Computed values

NaSr6O6(O2) (space group #8) by r2SCAN meta-GGA => unit-cell volume (30 atoms) 494.7 Å³